Compound; Space group; Case; Theory; Remark; Tr(μh)/3 at room temperature [cm2/V·s]; Hole mobility along the stress direction at room temperature [cm2/V·s]; 300 K mobility of holes averaged over directions perpendicular to the stress [cm2/V·s]
ZrAuGa; F-43m; -0.75% uniaxial strain along [001]; PBEsol on HSE06 bands + SOC; doubtful; 79.71; 84.58; 77.28